Simulation summary

| Crystal | Space group | System | Functional | Result |
|---|---|---|---|---|
| B2 GaNi | Pm-3m, cubic | (1 1 0) facet, sites: 2 | RPA, on RPBE's structures | RPA adsorption energy of CO -0.61 eV |
| BiYSrBaO6 | P222, orthorhombic | - | r²SCAN + SOC | VB spin splitting 0.00 meV; conduction-electron spin splitting 0.00 meV |